Simulation summary

When GaAu$_{6}$Mg (space group P4/mmm) is calculated with DFT (r2SCAN), the color coordinate L* is 81, the redness (a*) is 4, the CIELAB yellow-blue coordinate b* is 5 and the chroma C* is 6. We ran DFT (r2SCAN) on Ga$_{4}$Rh$_{2}$RuY (space group R$\bar{3}$m) and found that its color coordinate L* is 76, its redness (a*) is 3, its CIELAB yellow-blue coordinate b* is 1 and its chroma C* is 3.